Crystal	Space group	Method	Calculated band gap [eV]
Sc2In2Se5S	Cm	HSE06+D3(BJ)	1.68